Computed values

We ran r2SCAN+rVV10 shifted to the HSE06 gap on K3Pm3NpS8 [R-3m] and found that its index of refraction at 589 nm for light polarized perpendicular to the c-axis is 2.17 and its real part of the refractive index for E ∥ c at 589 nm is 2.01.

When Li3Sc2USe6 [C2/m] is calculated with r2SCAN shifted to the HSE06 gap, the index of refraction at 20° to the b-axis for a wavelength of 589 nm is 2.01, the n(589 nm) at 20° from the a axis is 2.12 and the refractive index along c* at a wavelength of 589 nm is 2.56.